RbMg(CO3)F [P-62m] was studied in r²SCAN, where its r2SCAN high-frequency relative permittivity equals 2.34.